Simulation summary

| Crystal | Symmetry | Method | Result |
|---|---|---|---|
| tetragonal tungsten bronze Nb$_{5}$LaK$_{2}$O$_{15}$ | P4/mbm | r2SCAN | unit cell volume (46 atoms) 624.7 Å³ |
| Sn$_{5}$C$_{4}$Ge | R3m | r2SCAN+rVV10 | unit cell volume (hexagonal axes, 30 atoms) 540.6 Å³ |